Calculated properties

At the r²SCAN with HSE06 band edges level, N substituting for S in ordered AgTe0.5S1.5 in Cc, no. 9 (site 4a at 0.23 0.23 0.1, in the growth that favours it most) (remark: further charges may be stable) shows a formation energy (E_F = E_g/2) of 3.39 eV. At the r²SCAN+rVV10 with HSE06 band edges level, Br substituting for Se in tetraindium triselenide in Pnnm, no. 58 (site 4g at 0.34 0.42 0, in the growth that favours it most) shows a formation energy (E_F = E_g/2) of 0.09 eV. At the r²SCAN with HSE06 band edges level, a Ga antisite on the Zn site in zinc selenogallate in P-42m, no. 111 (in the growth that favours it most) shows a formation energy (E_F = E_g/2) of -0.22 eV. At the r²SCAN+rVV10 with HSE06 band edges level, K on Ba's site in BaLaAuSeS2 in Cmcm (in the growth that favours it most) (remark: further charges may be stable) shows a formation energy (E_F = E_g/2) of -0.18 eV. At the r²SCAN+rVV10 with HSE06 band edges level, Li on Zn's site in CdZn4Te4Se in Imm2 (site 4d at 0 0.4 0.03, in the growth that favours it most) shows a formation energy (E_F = E_g/2) of 0.02 eV. At the r²SCAN with HSE06 band edges level, a S monovacancy in YCuS2 in Pnma, no. 62 (site 4c at 0.3 0.25 0.26, in the growth that favours it most) (remark: further charges may be stable) shows a formation energy (E_F = E_g/2) of 3.27 eV. According to r²SCAN with HSE06 band edges, a La monovacancy in LaAgOTe in P4/nmm, no. 129 (in the growth that favours it most) has a formation energy (E_F = E_g/2) of -0.51 eV. At the r²SCAN with HSE06 band edges level, a N monovacancy in Ta3O6N in Cm, no. 8 (site 2a at 0.94 0 0.79, in the growth that favours it most) (remark: further charges may be stable; By its imaginary polar vibration the perfect crystal would distort at 0 K, and these numbers are for the undistorted form) shows a formation energy (E_F = E_g/2) of -1.04 eV. According to r²SCAN with HSE06 band edges, N substituting for O in Ba2LaSbO6 in R-3, no. 148 (in the growth that favours it most) has a formation energy (E_F = E_g/2) of 2.34 eV. According to r²SCAN+rVV10 with HSE06 band edges, Ca substituting for Cs in anti-CdCl2-type cesium monoxide (in the growth that favours it most) has a formation energy (E_F = E_g/2) of 0.48 eV. At the r²SCAN with HSE06 band edges level, Ni on Cu's site in Cu2HgGeSeS3 in Cm (in the growth that favours it most) shows a formation energy (E_F = E_g/2) of 0.50 eV. At the r²SCAN+rVV10 with HSE06 band edges level, La on Ge's site in TlLaGeSe4 in Pbca (in the growth that favours it most) shows a formation energy (E_F = E_g/2) of 2.28 eV. At the r²SCAN+rVV10 with HSE06 band edges level, S substituting for O in stannous oxide in Pmn21, no. 31 (in the growth that favours it most) shows a formation energy (E_F = E_g/2) of 0.51 eV. According to r²SCAN with HSE06 band edges, F on Se's site in CdZn3Se4 in P-43m (in the growth that favours it most) has a formation energy (E_F = E_g/2) of 0.90 eV. According to r²SCAN with HSE06 band edges, Sm on Sb's site in BaSb2B2O7 in R32 (in the growth that favours it most) has a formation energy (E_F = E_g/2) of 2.57 eV. According to r²SCAN+rVV10 with HSE06 band edges, Er substituting for Ca in Ca6Sb2AsP in P21/c, no. 14 (site 4e at 0.37 0.05 0.25, in the growth that favours it most) has a formation energy (E_F = E_g/2) of 0.85 eV. According to r²SCAN+rVV10 with HSE06 band edges, a Cd monovacancy in ordered Hg0.25Cd0.75Te in P-43m, no. 215 (in the growth that favours it most) (remark: further charges may be stable) has a formation energy (E_F = E_g/2) of 1.13 eV. According to r²SCAN with HSE06 band edges, Pb on Bi's site in Ag3BiO3 in I41 (site 8b at 0.1 0.27 0.38, in equilibrium with the phases into which the crystal would decompose) (remark: further charges may be stable) has a formation energy (E_F = E_g/2) of 0.17 eV. According to r²SCAN with HSE06 band edges, a Se monovacancy in La3AgSiSe7 in P63, no. 173 (site 6c at 0.11 0.59 0.72, in the growth that favours it most) (remark: further charges may be stable) has a formation energy (E_F = E_g/2) of 1.60 eV. At the r²SCAN with HSE06 band edges level, Be vacancy in zinc-blende BeSe in F-43m (in the growth that favours it most) (remark: further charges may be stable) shows a formation energy (E_F = E_g/2) of 0.84 eV. According to r²SCAN with HSE06 band edges, In substituting for Cd in ordered Cd0.25Zn0.75S in P-43m, no. 215 (in the growth that favours it most) (remark: further charges may be stable) has a formation energy (E_F = E_g/2) of -0.28 eV. According to r²SCAN with HSE06 band edges, a Na antisite on the Pr site in NaPrO2 in I41/amd, no. 141 (in the growth that favours it most) (remark: further charges may be stable) has a formation energy (E_F = E_g/2) of -0.38 eV. According to r²SCAN with HSE06 band edges, a native Se interstitial in chalcopyrite copper aluminium diselenide (in the growth that favours it most) has a formation energy (E_F = E_g/2) of 2.36 eV. At the r²SCAN with HSE06 band edges level, an interstitial H atom in orthorhombic zinc silicon nitride (in the growth that favours it most) shows a formation energy (E_F = E_g/2) of 1.85 eV.